crystal & symmetry & functional & result \\
\hline
rock-salt LuTe & Fm-3m & r2SCAN+rVV10 & volume of the unit cell (8 atoms) 216.9 Å³; volume per atom 27.11 Å³ \\
TaWCSi & R3m, rhombohedral & PBE & volume of the unit cell (hexagonal axes, Z = 3) 164.0 Å³; volume per atom 13.67 Å³ \\